Calculated properties

crystal, symmetry, method, remark, result
Zn2(SeO4)(TeO3), #4, r²SCAN, signs depend on the cell's orientation, piezoelectric constant d14 3.8 pC/N; piezoelectric constant d16 -1.3 pC/N; piezoelectric constant d21 1.7 pC/N; piezoelectric constant d22 -15.0 pC/N; piezoelectric constant d23 7.4 pC/N; piezoelectric constant d25 -7.9 pC/N
CaCu2SiS4, I-42m, r²SCAN, signs depend on the cell's orientation, piezoelectric constant d14 -10.9 pC/N; piezoelectric constant d36 -111 pC/N
AgIn5S8, P-42m, r²SCAN+rVV10 and r²SCAN, signs depend on the cell's orientation, piezoelectric constant d14 -16.8 pC/N; piezoelectric constant d36 -10.4 pC/N
SrGaPO, #186, r²SCAN, signs depend on the cell's orientation, piezoelectric constant d15 12.0 pC/N; piezoelectric constant d31 2.5 pC/N; piezoelectric constant d33 -2.3 pC/N
Li3Nb4O12, #1, r²SCAN and HSE06, signs depend on the cell's orientation, piezoelectric constant d11 -12.3 pC/N; piezoelectric constant d12 10.4 pC/N; piezoelectric constant d13 0.3 pC/N; piezoelectric constant d14 -25.4 pC/N; piezoelectric constant d15 -38.3 pC/N; piezoelectric constant d16 -33.9 pC/N
BaAg2GeSe3S, #1, r²SCAN+rVV10 and r²SCAN, signs depend on the cell's orientation, piezoelectric constant d11 -3.2 pC/N; piezoelectric constant d12 2.3 pC/N; piezoelectric constant d13 -0.4 pC/N; piezoelectric constant d14 -3.6 pC/N; piezoelectric constant d15 1.0 pC/N; piezoelectric constant d16 3.8 pC/N
germanium(IV) sulfate, #146, r²SCAN, signs depend on the cell's orientation, piezoelectric constant d11 0.6 pC/N; piezoelectric constant d14 -8.0 pC/N; piezoelectric constant d15 4.4 pC/N; piezoelectric constant d22 -0.8 pC/N; piezoelectric constant d31 0.0 pC/N; piezoelectric constant d33 1.2 pC/N
Cu8Fe2O5(PO4)4, #5, r²SCAN+U and HSE06, signs depend on the cell's orientation, piezoelectric constant d34 -1.1 pC/N; piezoelectric constant d36 0.2 pC/N